DFT results

With r²SCAN+rVV10, we obtain for LiBiSnCl6 [P-31c] a quadrupole coupling size (Bi) of 40.7 MHz, a highest NQR line (Bi) of 6.79 MHz, a field gradient Vzz (Sn) of 0.139 ×10²¹ V/m², a field gradient's asymmetry (Sn) of 0.00, a field gradient Vzz (Cl) of 9.89 ×10²¹ V/m² and a field gradient's asymmetry (Cl) of 0.76.